formula; symmetry; theory; result
YbMo2Al4; I4/mmm; r²SCAN; "electrons per atom (filled shells, Al 3p) 2.1; band centre from the Fermi level (filled shells, Al 3p) -3.09 eV"
ZrFeIrIn; F-43m; r²SCAN; "electrons per atom (filled shells, In 5s) 1.1; band centre from the Fermi level (filled shells, In 5s) -6.89 eV; electrons per atom (filled shells, In 5p) 2.5; band centre from the Fermi level (filled shells, In 5p) -3.38 eV"
Rb5As2I2; Cmce; r²SCAN+rVV10; "electrons per atom (filled shells, Rb 4p) 6.0; band centre from the Fermi level (filled shells, Rb 4p) -12.48 eV; electrons per atom (filled shells, As 4s) 1.8; band centre from the Fermi level (filled shells, As 4s) -9.82 eV; electrons per atom (filled shells, As 4p) 4.1; band centre from the Fermi level (filled shells, As 4p) -1.77 eV"
BaIn2Al; Cmcm; r²SCAN; "electrons per atom (filled shells, Ba 5p) 5.9; band centre from the Fermi level (filled shells, Ba 5p) -14.18 eV; electrons per atom (filled shells, In 5s) 1.3; band centre from the Fermi level (filled shells, In 5s) -5.19 eV; electrons per atom (filled shells, In 5p) 2.2; band centre from the Fermi level (filled shells, In 5p) -2.69 eV"
Ta2CoRhGe2; Pm; r²SCAN; "electrons per atom (filled shells, Ta 5d) 3.9; band centre from the valence band top (filled shells, Ta 5d) -2.30 eV; electrons per atom (filled shells, Co 3d) 7.9; band centre from the valence band top (filled shells, Co 3d) -1.86 eV; electrons per atom (filled shells, Rh 4d) 8.2; band centre from the valence band top (filled shells, Rh 4d) -3.28 eV"
YRuRh2C; P4/mmm; r²SCAN; "electrons per atom (filled shells, C 2p) 3.1; band centre from the Fermi level (filled shells, C 2p) -5.57 eV"
YRhIn2; Cmcm; r²SCAN; "electrons per atom (filled shells, Y 4d) 1.9; band centre from the Fermi level (filled shells, Y 4d) -2.43 eV; electrons per atom (filled shells, Rh 4d) 8.5; band centre from the Fermi level (filled shells, Rh 4d) -2.30 eV; electrons per atom (filled shells, In 5s) 1.0; band centre from the Fermi level (filled shells, In 5s) -6.15 eV"
ScFeB4; Pbam; r²SCAN; "electrons per atom (filled shells, Sc 3d) 1.8; band centre from the Fermi level (filled shells, Sc 3d) -3.75 eV; electrons per atom (filled shells, Fe 3d) 6.8; band centre from the Fermi level (filled shells, Fe 3d) -2.32 eV; electrons per atom (filled shells, B 2p) 2.6; band centre from the Fermi level (filled shells, B 2p) -5.09 eV"
Nd2V2O4(SeO3)4·H2O; C2/c; r²SCAN; "electrons per atom (filled shells, Nd 5d) 1.1; band centre from the valence band top (filled shells, Nd 5d) -3.15 eV; electrons per atom (filled shells, V 3d) 2.9; band centre from the valence band top (filled shells, V 3d) -3.34 eV; electrons per atom (filled shells, H 1s) 0.3; band centre from the valence band top (filled shells, H 1s) -6.89 eV"
CsI2; I4/mmm; r²SCAN+rVV10; "electrons per atom (filled shells, Cs 5p) 6.0; band centre from the valence band top (filled shells, Cs 5p) -7.49 eV; electrons per atom (filled shells, I 5p) 5.4; band centre from the valence band top (filled shells, I 5p) -1.35 eV"
Ca3Mg7Rh4; C2/m; r²SCAN; "electrons per atom (filled shells, Rh 4d) 9.1; band centre from the Fermi level (filled shells, Rh 4d) -1.82 eV"
PaPtCu; P6_3/mmc; r²SCAN; "electrons per atom (filled shells, Cu 3d) 9.6; band centre from the Fermi level (filled shells, Cu 3d) -3.12 eV"
AuSnIrSe3; Cmcm; r²SCAN; "electrons per atom (filled shells, Au 5d) 9.6; band centre from the Fermi level (filled shells, Au 5d) -4.13 eV; electrons per atom (filled shells, Sn 5s) 1.6; band centre from the Fermi level (filled shells, Sn 5s) -6.93 eV; electrons per atom (filled shells, Sn 5p) 2.2; electrons per atom (filled shells, Ir 5d) 7.7"
Y2In3PuTe6; C2/m; r²SCAN+rVV10; "electrons per atom (filled shells, Y 4d) 1.9; electrons per atom (filled shells, In 5s) 1.9; band centre from the valence band top (filled shells, In 5s) -3.71 eV; electrons per atom (filled shells, In 5p) 1.1; electrons per atom (filled shells, Pu 6d) 2.1; electrons per atom (filled shells, Pu 5f) 5.4"
TlGdS2; R-3m; r²SCAN+rVV10; "electrons per atom (filled shells, Tl 6s) 1.9; band centre from the valence band top (filled shells, Tl 6s) -4.49 eV; electrons per atom (filled shells, Tl 6p) 0.9; electrons per atom (filled shells, Gd 5d) 1.8; electrons per atom (filled shells, Gd 4f) 7.1; band centre from the valence band top (filled shells, Gd 4f) -4.73 eV"
MgZn3O4; Pmn2_1; r²SCAN; "electrons per atom (filled shells, Zn 3d) 9.9; band centre from the valence band top (filled shells, Zn 3d) -4.33 eV; electrons per atom (filled shells, O 2p) 5.4; band centre from the valence band top (filled shells, O 2p) -2.64 eV"
C18H13BrSe; P-1; r²SCAN+rVV10; "electrons per atom (filled shells, C 2p) 3.1; electrons per atom (filled shells, H 1s) 0.7; band centre from the valence band top (filled shells, H 1s) -6.32 eV; electrons per atom (filled shells, Se 4p) 4.0; band centre from the valence band top (filled shells, Se 4p) -2.63 eV; electrons per atom (filled shells, Br 4p) 5.0"
CaAl4Se7; Pmn2_1; r²SCAN+rVV10; "electrons per atom (filled shells, Al 3p) 1.7; electrons per atom (filled shells, Se 4p) 4.7; band centre from the valence band top (filled shells, Se 4p) -1.90 eV"
LiGd2OsO6; P21/c; r²SCAN; "electrons per atom (filled shells, Gd 5d) 1.2; band centre from the valence band top (filled shells, Gd 5d) -4.07 eV; electrons per atom (filled shells, Gd 4f) 7.1; band centre from the valence band top (filled shells, Gd 4f) -3.63 eV; electrons per atom (filled shells, Os 5d) 5.3; band centre from the valence band top (filled shells, Os 5d) -4.44 eV"
GdPt2AlSi; P4/nmm; r²SCAN; "electrons per atom (filled shells, Gd 5d) 2.1; band centre from the Fermi level (filled shells, Gd 5d) -2.83 eV; electrons per atom (filled shells, Gd 4f) 7.1; band centre from the Fermi level (filled shells, Gd 4f) -5.41 eV; electrons per atom (filled shells, Pt 5d) 9.0; band centre from the Fermi level (filled shells, Pt 5d) -4.20 eV"
Rb3AsO3; P2_13; r²SCAN; "electrons per atom (filled shells, O 2p) 5.2; band centre from the valence band top (filled shells, O 2p) -2.10 eV"
CuSnAsSe3; P2_1/m; r²SCAN; "electrons per atom (filled shells, Cu 3d) 9.7; band centre from the valence band top (filled shells, Cu 3d) -2.26 eV; electrons per atom (filled shells, Sn 5s) 1.9; band centre from the valence band top (filled shells, Sn 5s) -6.05 eV; electrons per atom (filled shells, Sn 5p) 1.8; electrons per atom (filled shells, As 4s) 1.9"
Sr2ScSbO6; I4/m; r²SCAN; "electrons per atom (filled shells, Sc 3d) 1.3; band centre from the valence band top (filled shells, Sc 3d) -2.54 eV; electrons per atom (filled shells, Sb 5s) 0.6; band centre from the valence band top (filled shells, Sb 5s) -7.43 eV; electrons per atom (filled shells, Sb 5p) 1.0; band centre from the valence band top (filled shells, Sb 5p) -4.26 eV"
CaCu2Sb2; P4/nmm; r²SCAN; "electrons per atom (filled shells, Cu 3d) 9.8; band centre from the Fermi level (filled shells, Cu 3d) -3.31 eV; electrons per atom (filled shells, Sb 5s) 1.7; band centre from the Fermi level (filled shells, Sb 5s) -9.76 eV; electrons per atom (filled shells, Sb 5p) 4.1; band centre from the Fermi level (filled shells, Sb 5p) -3.44 eV"